Computed values

Q: What does DFT (r2SCAN) give for Sc2Ni5B4 (space group C2/m)?
A: The volume of the unit cell (22 atoms) is 238.5 Å³ and the volume per atom is 10.84 Å³.

Task: estimate the EAM (force field) result for TiCu₂Al (space group No. 123) (remark: doubtful: it relaxed to a cell whose proportions differ from the given one's by over 8%).
Answer: volume of the conventional unit cell 58.64 Å³, number of formula units Z 1 and volume per atom 14.66 Å³

Task: estimate the MACE-MPA-0 (machine-learned potential) result for monoclinic NiWO₄ (remark: not the ground state).
Answer: unit cell volume 135.4 Å³ and number of formula units Z 2

Q: What does DFT (r2SCAN) give for Ta₆Si (space group No. 65)?
A: The cell volume is 246.0 Å³, the number of atoms in the cell is 14 and the volume per atom is 17.57 Å³.

Q: What does HSE06+D3(BJ) give for Au₄H₄Se₃S (space group No. 8)?
A: The volume of the conventional unit cell (Z = 2) is 461.0 Å³.

Task: estimate the DFT (r2SCAN) result for Sr₃SiO₅ (space group No. 140).
Answer: conventional cell volume (Z = 4) 510.1 Å³

Q: What does DFT (PBE) give for LaAuGe (space group F-43m)?
A: The volume of the unit cell is 317.2 Å³ and the number of atoms in the cell is 12.

Task: estimate the rigid-ion Morse (force field) result for MnZrO3 (space group R-3).
Answer: volume of the conventional unit cell (hexagonal axes, 30 atoms) 380.7 Å³

Q: What does hybrid DFT (HSE06) give for NaAg3Bi2O6 (space group C2)?
A: The unit cell volume is 402.0 Å³, the number of formula units Z is 2 and the volume per atom is 16.75 Å³.

Task: estimate the GFN1-xTB (tight binding) result for Ga₃AlAs₄ (space group No. 115).
Answer: unit cell volume 187.3 Å³ and number of formula units Z 1

Task: estimate the r2SCAN+rVV10 result for NaHgBr₃ (space group No. 2).
Answer: unit cell volume (Z = 2) 299.4 Å³ and volume per atom 29.94 Å³

Task: estimate the rev-vdW-DF2 result for GeF₂ (space group No. 62).
Answer: cell volume V (12 atoms) 191.4 Å³

Task: estimate the DFT (r2SCAN) result for Ca₃Ga₂Si₃O₁₂ garnet.
Answer: unit cell volume 1720 Å³ and number of atoms in the cell 160

Task: estimate the DFT (r2SCAN) result for Mg₃Rh₄Al (space group No. 229).
Answer: volume of the unit cell (16 atoms) 227.7 Å³ and volume per atom 14.23 Å³

Task: estimate the hybrid DFT (HSE06) result for PbBi2MgTi2O9 (space group P3c1).
Answer: cell volume V 380.7 Å³ and number of formula units Z 2

Q: What does hybrid DFT (HSE06) give for Y₅AuTe₄ (space group No. 87)?
A: The volume of the conventional unit cell (20 atoms) is 574.2 Å³.

Task: estimate the r2SCAN+rVV10 result for Cs₂SiF₆ (space group No. 225).
Answer: conventional cell volume (Z = 4) 674.8 Å³ and volume per atom 18.74 Å³

Q: What does DFT-LDA give for Pd₃Cu (space group No. 194)?
A: The unit cell volume (Z = 2) is 107.5 Å³.

Task: estimate the MACE-MPA-0 (machine-learned potential) result for Ca₂Nb₂O₇ (space group No. 12).
Answer: volume of the unit cell (Z = 2) 366.7 Å³ and volume per atom 16.67 Å³

Task: estimate the non-SCC DFTB (tight binding) result for SiO₂ (space group No. 198).
Answer: unit-cell volume (Z = 8) 338.9 Å³

Task: estimate the DFT-LDA result for YGa3N4 (space group Pmm2).
Answer: volume of the unit cell 100.6 Å³ and number of atoms in the cell 8

Task: estimate the DFT (r2SCAN) result for Cd₂Zn₃S₂Se₃ (space group No. 8).
Answer: conventional cell volume (20 atoms) 475.3 Å³

Task: estimate the rev-vdW-DF2 result for W₄SeS₇ (space group No. 8).
Answer: unit cell volume 439.6 Å³, number of atoms in the cell 24 and volume per atom 18.32 Å³

Q: What does DFT (r2SCAN) give for Zn₂Sn₂AsBiSb₂ (space group No. 5)?
A: The unit cell volume (16 atoms) is 489.3 Å³.

Task: estimate the DFT-LDA result for WNbS₄ (space group No. 187).
Answer: unit cell volume 106.2 Å³ and number of atoms in the cell 6

Task: estimate the AM05 result for Ga₄AsP₂Sb (space group No. 82).
Answer: unit-cell volume 370.9 Å³ and number of formula units Z 2

Task: estimate the vdW-DF3-opt2 result for Heusler Ni2VSn (space group Fm-3m).
Answer: volume of the conventional unit cell 216.6 Å³, number of formula units Z 4 and volume per atom 13.54 Å³

Q: What does TM give for Pd2GaAl2 (space group P-3m1)?
A: The conventional cell volume (5 atoms) is 79.23 Å³.

Task: estimate the SevenNet-l3i5 (machine-learned potential) result for Ga5AlSb6 (space group Pmm2).
Answer: conventional cell volume 354.8 Å³ and number of atoms in the cell 12

Task: estimate the DFT-LDA result for Nb₄CrFeB₄ (space group No. 83).
Answer: unit cell volume 109.2 Å³ and number of formula units Z 1

Q: What does SevenNet-l3i5 (machine-learned potential) give for SiGe₃ (space group No. 115)?
A: The unit-cell volume is 91.26 Å³ and the number of atoms in the cell is 4.

Task: estimate the r2SCAN+D3(BJ) result for CBrN (space group No. 59).
Answer: volume of the unit cell 131.0 Å³ and number of atoms in the cell 6